DFT results

We ran r²SCAN on Zr3Ni3Sb4 (space group I-43d) (at 600 K) and found that its κ_L is 2.0 W/m·K, its κ_L (isotopically pure) is 2.1 W/m·K, its phonon thermal conductivity for a grain size of 100 nm is 1.7 W/m·K, its phonon thermal diffusivity is 0.93 mm²/s, its ρc_v is 2.17 MJ/(m³ K) and its anharmonic linewidth/frequency (heat-capacity-weighted, %) is 1.7.
When ZnLi2GeO4 (space group No. 31) (at 600 K) is calculated with r²SCAN, the a-axis phonon thermal conductivity κ_ph is 10 W/m·K, the κ_L,b is 4.9 W/m·K and the lattice part of the thermal conductivity along c is 7.6 W/m·K.